Simulation summary

monoclinic Ca2 In1 Zn3 (Cm) / PBEsol / unit cell volume 259.6 Å³ / number of formula units Z 2 / volume per atom 21.64 Å³
orthorhombic As3 Cs1 Pt1 (Cmcm) / r²SCAN+rVV10 / cell volume V 690.8 Å³ / number of atoms in the cell 20
Sn3PbF4Br4 (Cm) / rVV10 / volume of the unit cell 631.6 Å³ / number of formula units Z 2 / volume per atom 26.32 Å³
W2CrMn (Fm-3m) / SOGGA11 / unit cell volume 223.1 Å³ / number of formula units Z 4 / volume per atom 13.94 Å³
rhombohedral Cd5 Hg3 Se4 Te4 (R3m) / r2SCAN / unit cell volume (hexagonal axes) 1544 Å³ / number of formula units Z 3
trigonal Al1 As1 Ga1 N1 (P3m1) / PBEsol / unit cell volume (Z = 1) 65.93 Å³
orthorhombic Ga1 In3 S4 (Cmmm) / PBEsol / unit cell volume 337.4 Å³ / number of formula units Z 2 / volume per atom 21.09 Å³
Mg14ZnFeSi8O32 (P-1) / r²SCAN+U / unit cell volume 581.8 Å³ / number of atoms in the cell 56